Computed values

According to Boltzmann equation in r2SCAN+U, AuCrO4 (P-1) has a proportion of κ_lat carried by intermode tunnelling at room temperature calculated with r2SCAN+U of 1.78 % and a r2SCAN+U average phonon linewidth-to-frequency ratio at room temperature of 1.5 %.